Simulation summary

## orthorhombic intermetallic TiCuAl in Amm2, no. 38, (211) surface
r2SCAN results
specific surface energy: 2.0 J/m^2

## Sb2S3 in P-1, (010) surface, ending in S over S and Sb
r²SCAN+rVV10 results
specific surface energy: 0.3 J/m^2

## tetragonal barium titanium sulfide Ba$_3$Ti$_2$S$_7$ in I4/mmm, no. 139, (101) surface, terminated by half a layer of Ba, with S beneath
r2SCAN results
specific surface energy: 0.5 J/m^2

## triclinic barium molybdenum nitride Ba$_5$Mo$_2$N$_7$ in P-1, no. 2, (010) surface, Ba-terminated, with N beneath
r2SCAN results
remark: The ionisation energy lies outside the usual range, so it may be wrong
specific surface energy: 0.7 J/m^2